Calculated properties

GeSiS4 [I-4] was studied in DFT (r2SCAN), where its shear modulus equals 18.8 GPa, its Young's modulus equals 45.8 GPa, its Poisson ratio equals 0.22, its density equals 2.72 g/cm³, its hydrostatic bulk modulus equals 25.1 GPa and its universal anisotropy index equals 2.5.
Within r²SCAN with HSE06 band edges, Al substituting for Ge in GeSi3O8 [P3_221] (remark: further charges may be stable) is found to have a zero phonon line (electron capture at charge 0) of 4.50 eV, a relaxation energy (electron capture at charge 0) of 1.37 eV, a mean phonon energy (electron capture at charge 0) of 89 meV, a lower bound on the Huang Rhys factor (electron capture at charge 0) of 15.4, a classical barrier to nonradiative capture (electron capture at charge 0) of 1.79 eV and an emission peak if radiative (electron capture at charge 0) of 3.13 eV.
aluminogermanate sodalite Li4Al3Ge3O12Cl was studied in DFT (r2SCAN) (remark: without LO-TO splitting), where its top optical phonon equals 908 cm⁻¹.
Within DFT (r2SCAN), Zr3GaN [Pm-3m] is found to have a density of 6.80 g/cm³, an energy above competing phases of 221 meV/atom, a cohesive energy of 5.91 eV/atom and a states at Fermi level of 0.79 per eV per atom.
Within DFT (r2SCAN), Mn2FeCoP2 [Pmc2_1] is found to have a volume of 11.7 Å³ per atom.
Within r²SCAN with spin–orbit coupling, HgS2O7 [P21/c] is found to have a valence spin splitting of 0.00 meV, a valence spin splitting coefficient α of 0.00 eV Å, a conduction spin splitting of 0.00 meV and a conduction spin splitting coefficient α of 0.00 eV Å.
Within r²SCAN with spin–orbit coupling, Ni2MnAl [I4/mmm] is found to have an orbital moments (spins along c, Ni) of 0.036 μB and an orbital moments (spins along a, Ni) of 0.027 μB.
Within derived from HSE06+D3, and from the Bethe-Salpeter equation (on r²SCAN's bands, from G0W0's gap), with any spin-orbit correction, NaC6O3N3H15Br [P31c] is found to have a photon energy of the first bright exciton, with its try's spin-orbit shift of 6.53 eV.